baddeleyite titanium dioxide by DFT (r2SCAN) → volume of the unit cell (Z = 4) 116.4 Å³